Computed values

PBEsol run on BaSnF6 (Fm-3m) finished: conventional cell volume (Z = 4) = 754.6 Å³
vdW-DF2 run on Zr₄Ni₅Au₃Sn₄ (P4̄3m) finished: cell volume = 305.1 Å³, number of atoms in the cell = 16
MACE-MPA-0 (machine-learned potential) run on InLiO (P4̄2m) finished: conventional cell volume = 201.3 Å³, number of atoms in the cell = 12
r2SCAN run on Fe₇Co (Pmmm) finished: volume of the unit cell (Z = 1) = 92.93 Å³